Computed values

r2SCAN+rVV10 run on KLiTlBr3 in P21/m finished: K-site Vzz = 0.91 ×10²¹ V/m², quadrupole asymmetry parameter for potassium = 0.60, K quadrupolar coupling constant CQ (absolute value) = 1.33 MHz, highest ν_NQR(K) = 0.703 MHz, Li-site Vzz = 0.048 ×10²¹ V/m², quadrupole asymmetry parameter for lithium = 0.90
r2SCAN+U run on MgMn4Si8O22 in P1 finished: Mg-site Vzz = -1.49 ×10²¹ V/m², quadrupole asymmetry parameter for magnesium = 0.60, Mg quadrupolar coupling constant CQ (absolute value) = 7.16 MHz, highest ν_NQR(Mg) = 2.02 MHz
r2SCAN run on BaLaBiO4 in Imma finished: Ba-site Vzz = -1.38 ×10²¹ V/m², quadrupole asymmetry parameter for barium = 0.63, Ba quadrupolar coupling constant CQ (absolute value) = 7.88 MHz, highest ν_NQR(Ba) = 4.19 MHz, La-site Vzz = -22.3 ×10²¹ V/m², quadrupole asymmetry parameter for lanthanum = 0.09
r2SCAN run on SrMg2Zn2Sn2 in R-3m finished: Sr-site Vzz = -0.26 ×10²¹ V/m², quadrupole asymmetry parameter for strontium = 0.00, Sr quadrupolar coupling constant CQ (absolute value) = 1.90 MHz, highest ν_NQR(Sr) = 0.317 MHz, Mg-site Vzz = 0.14 ×10²¹ V/m², quadrupole asymmetry parameter for magnesium = 0.00
r2SCAN run on LiYO2 in Pnma finished: Li-site Vzz = -0.26 ×10²¹ V/m², quadrupole asymmetry parameter for lithium = 0.10, Li quadrupolar coupling constant CQ (absolute value) = 0.255 MHz, highest ν_NQR(Li) = 0.128 MHz, Y-site Vzz = 3.58 ×10²¹ V/m², quadrupole asymmetry parameter for yttrium = 0.80
r2SCAN run on Mg3Zn in Cmcm finished: Zn-site Vzz = -3.47 ×10²¹ V/m², quadrupole asymmetry parameter for zinc = 0.76, Zn quadrupolar coupling constant CQ (absolute value) = 10.2 MHz, highest ν_NQR(Zn) = 2.81 MHz
r2SCAN run on CaNi2Al9 in P6/mmm finished: Ca-site Vzz = -0.65 ×10²¹ V/m², quadrupole asymmetry parameter for calcium = 0.00, Ca quadrupolar coupling constant CQ (absolute value) = 0.643 MHz, highest ν_NQR(Ca) = 0.138 MHz, Ni-site Vzz = -2.14 ×10²¹ V/m², quadrupole asymmetry parameter for nickel = 0.00
r2SCAN run on Pd6Cu5Ag in Cmmm finished: Ag-site Vzz = -1.69 ×10²¹ V/m², quadrupole asymmetry parameter for silver = 0.45
r2SCAN+rVV10 run on LiTl2GaI4 in P2/m finished: Li-site Vzz = 0.01 ×10²¹ V/m², quadrupole asymmetry parameter for lithium = 0.04, Li quadrupolar coupling constant CQ (absolute value) = 0.0098 MHz, highest ν_NQR(Li) = 0.0049 MHz, Ga-site Vzz = 0.45 ×10²¹ V/m², quadrupole asymmetry parameter for gallium = 0.74
r2SCAN run on Zr2CrCo3 in R-3m finished: Zr-site Vzz = 1.35 ×10²¹ V/m², quadrupole asymmetry parameter for zirconium = 0.00, Zr quadrupolar coupling constant CQ (absolute value) = 5.74 MHz, highest ν_NQR(Zr) = 1.72 MHz, Cr-site Vzz = -3.05 ×10²¹ V/m², quadrupole asymmetry parameter for chromium = 0.00
r2SCAN+U run on Cu3ZnF7 in R3m finished: Cu-site Vzz = 20.1 ×10²¹ V/m², quadrupole asymmetry parameter for copper = 0.06, Cu quadrupolar coupling constant CQ (absolute value) = 107 MHz, highest ν_NQR(Cu) = 53.5 MHz, Zn-site Vzz = 7.59 ×10²¹ V/m², quadrupole asymmetry parameter for zinc = 0.00
r2SCAN run on Y3NiAlS7 in P6_3 finished: Y-site Vzz = -5.65 ×10²¹ V/m², quadrupole asymmetry parameter for yttrium = 0.27, Ni-site Vzz = 1.11 ×10²¹ V/m², quadrupole asymmetry parameter for nickel = 0.00, Ni quadrupolar coupling constant CQ (absolute value) = 4.34 MHz, highest ν_NQR(Ni) = 2.17 MHz
r2SCAN run on CsNF6 in R-3m finished: Cs-site Vzz = 5.00 ×10²¹ V/m², quadrupole asymmetry parameter for cesium = 0.00, Cs quadrupolar coupling constant CQ (absolute value) = 0.414 MHz, highest ν_NQR(Cs) = 0.089 MHz, N-site Vzz = -0.035 ×10²¹ V/m², quadrupole asymmetry parameter for nitrogen = 0.00
r2SCAN+rVV10 run on Cs9InO4 in I4/mcm finished: In-site Vzz = -2.99 ×10²¹ V/m², quadrupole asymmetry parameter for indium = 0.00, In quadrupolar coupling constant CQ (absolute value) = 55.7 MHz, highest ν_NQR(In) = 9.29 MHz, O-site Vzz = 5.89 ×10²¹ V/m², quadrupole asymmetry parameter for oxygen = 0.08
r2SCAN run on CaWON2 in Pmc2_1 finished: Ca-site Vzz = -3.42 ×10²¹ V/m², quadrupole asymmetry parameter for calcium = 0.88, Ca quadrupolar coupling constant CQ (absolute value) = 3.37 MHz, highest ν_NQR(Ca) = 0.662 MHz, W-site Vzz = -32.0 ×10²¹ V/m², quadrupole asymmetry parameter for tungsten = 0.63
r2SCAN+rVV10 run on (C6H12N10)Cl2 in P-1 finished: Cl-site Vzz = -2.19 ×10²¹ V/m², quadrupole asymmetry parameter for chlorine = 0.90, Cl quadrupolar coupling constant CQ (absolute value) = 4.32 MHz, highest ν_NQR(Cl) = 2.44 MHz
r2SCAN run on Ca3Ni6Si2 in Im-3m finished: Ca-site Vzz = 4.26 ×10²¹ V/m², quadrupole asymmetry parameter for calcium = 0.00, Ca quadrupolar coupling constant CQ (absolute value) = 4.20 MHz, highest ν_NQR(Ca) = 0.901 MHz, Ni-site Vzz = -3.07 ×10²¹ V/m², quadrupole asymmetry parameter for nickel = 0.37
r2SCAN+rVV10 run on C3H10Cl5Hg2N in P-1 finished: N-site Vzz = -1.53 ×10²¹ V/m², quadrupole asymmetry parameter for nitrogen = 0.11, N quadrupolar coupling constant CQ (absolute value) = 0.758 MHz, highest ν_NQR(N) = 0.588 MHz
r2SCAN run on Ta2RhPt6 in C2/m finished: Ta-site Vzz = -5.00 ×10²¹ V/m², Ta quadrupolar coupling constant CQ (absolute value) = 383 MHz, highest ν_NQR(Ta) = 76.2 MHz, Rh-site Vzz = -7.22 ×10²¹ V/m², quadrupole asymmetry parameter for rhodium = 0.26
r2SCAN run on Y2CoIrGa in Imm2 finished: Y-site Vzz = -7.01 ×10²¹ V/m², quadrupole asymmetry parameter for yttrium = 0.74, Co-site Vzz = 2.88 ×10²¹ V/m², Co quadrupolar coupling constant CQ (absolute value) = 29.2 MHz, highest ν_NQR(Co) = 5.97 MHz
r2SCAN+rVV10 run on Rb2HfBr4F2 in C2/m finished: Rb-site Vzz = 2.56 ×10²¹ V/m², quadrupole asymmetry parameter for rubidium = 0.75, Rb quadrupolar coupling constant CQ (absolute value) = 8.26 MHz, highest ν_NQR(Rb) = 4.50 MHz, Hf-site Vzz = -47.8 ×10²¹ V/m², quadrupole asymmetry parameter for hafnium = 0.03
r2SCAN run on La2Ni3AuGa4 in P-4m2 finished: La-site Vzz = 4.44 ×10²¹ V/m², quadrupole asymmetry parameter for lanthanum = 0.05, La quadrupolar coupling constant CQ (absolute value) = 22.1 MHz, highest ν_NQR(La) = 4.74 MHz
r2SCAN run on KGaCr2O8 in C2/m finished: K-site Vzz = -2.41 ×10²¹ V/m², quadrupole asymmetry parameter for potassium = 0.02, K quadrupolar coupling constant CQ (absolute value) = 3.51 MHz, highest ν_NQR(K) = 1.76 MHz, Ga-site Vzz = 0.90 ×10²¹ V/m², quadrupole asymmetry parameter for gallium = 0.30
r2SCAN+rVV10 run on Cd(NO3)2·4H2O in Fdd2 finished: N-site Vzz = -0.39 ×10²¹ V/m², quadrupole asymmetry parameter for nitrogen = 0.93, N quadrupolar coupling constant CQ (absolute value) = 0.193 MHz, highest ν_NQR(N) = 0.189 MHz, Cd-site Vzz = 8.10 ×10²¹ V/m², quadrupole asymmetry parameter for cadmium = 0.11